Calculated properties

r2SCAN+U gives Y5Co2O12 (P1) a density of 5.30 g/cm³.